Computed values

1. TaV3O10 (space group P1): r2SCAN+U unit cell volume (Z = 1) 150.4 Å³
2. NiBe3 (space group Pmma): DFT-r2SCAN unit cell volume (Z = 4) 133.4 Å³, volume per atom 8.340 Å³
3. TiGe (space group P21/m): DFT-r2SCAN cell volume (4 atoms) 63.90 Å³, volume per atom 15.97 Å³
4. Fe7Co (space group Im-3m): DFT-HSE06 volume of the unit cell 194.0 Å³, number of formula units Z 2
5. Mg3AsBi (space group Cmme): DFT-PBE unit cell volume 546.3 Å³, number of atoms in the cell 20
6. Ru2Se3S (space group P21): r2SCAN+rVV10 volume of the conventional unit cell 202.4 Å³, number of formula units Z 2
7. DyInCu3Au (space group R3m): MACE-MPA-0 (machine-learned potential) unit cell volume (hexagonal axes, Z = 3) 305.9 Å³, volume per atom 17.00 Å³
8. K2H2Te (space group C2/c): DFT-HSE06 unit cell volume 556.4 Å³, number of atoms in the cell 20, volume per atom 27.82 Å³